1. Sc4HfAl2 (R-3m): DFT-r2SCAN magnetic moment 0.00 μB per atom
2. MnCoCd2 (P4/mmm): PBEsol+SOC magnetic moment 1.22 μB per atom
3. TlEu(CO3)2 (C2/c): DFT-r2SCAN magnetic moment 0.60 μB per atom
4. Ta4MnFe (P4/nmm): DFT-r2SCAN magnetic moment 0.00 μB per atom
5. Co2UN2 (R-3m): DFT-r2SCAN magnetic moment 0.92 μB per atom
6. CoSnO3 (R-3): DFT-HSE06 magnetic moment 0.60 μB per atom
7. LaBi3O6 (P1): r2SCAN+rVV10 magnetic moment 0.00 μB per atom
8. NaMg15Hf15VB64 (P6/mmm): DFT-r2SCAN (remark: the magnetic order is undecided) magnetic moment 0.01 μB per atom
9. calcium dioxide (CaO2) (Pa-3): r2SCAN+rVV10 magnetic moment 0.00 μB per atom
10. PuSiPO (Pmc2_1): DFT-r2SCAN magnetic moment 0.00 μB per atom
11. Rb2RuF6 (P-3m1), lattice fixed to that of Cs2RuF6: mBEEF magnetic moment 0.22 μB per atom
12. Mn3FeAl4 (I4/mmm): DFT-r2SCAN (remark: the magnetic order is undecided) magnetic moment 0.00 μB per atom
13. PtVSbS6 (P2_1/m): r2SCAN+rVV10 (remark: the magnetic order is undecided) magnetic moment 0.13 μB per atom
14. Mg2(CH2O2N)(BO3) (C2): r2SCAN+rVV10 magnetic moment 0.00 μB per atom
15. C8H2Ni2O6 (R3m): r2SCAN+rVV10 magnetic moment 0.00 μB per atom
16. Ba2CeInS5 (Cmc2_1): r2SCAN+rVV10 magnetic moment 0.00 μB per atom
17. Fe2RhPt6 (C2/m): DFT-r2SCAN magnetic moment 1.09 μB per atom
18. Zn(NH2)F (Pna2_1): DFT-r2SCAN magnetic moment 0.00 μB per atom
19. silver pyrotungstate (Ag2W2O7) (P-1): DFT-HSE06 magnetic moment 0.00 μB per atom
20. Zr3In2N2 (P6_3/mmc): DFT-r2SCAN magnetic moment 0.00 μB per atom
21. V2FePd (P4/mmm): DFT-r2SCAN magnetic moment 0.00 μB per atom
22. V2SnO6 (P-31m), magnetic ordering: ferromagnetic: DFT-HSE06 magnetic moment 0.22 μB per atom
23. CoFe23SbS47 (Pm): DFT-r2SCAN magnetic moment 0.00 μB per atom
24. TaFe4Ni15 (P4/mmm): DFT-r2SCAN magnetic moment 0.00 μB per atom